Computed values

Compound, Space group, System, Theory, Energy of formation for net charge 0 with the electron chemical potential at the VBM [eV], Energy of formation for net charge -1 with the electron chemical potential at the VBM [eV]
MoPr2B2O9, "P-1, triclinic", "Mg dopant on a Pr site (MgPr), site 2i at 0.13 0.42 0.31, in the growth that favours it most", r2SCAN with HSE06 band edges, 3.27, 4.22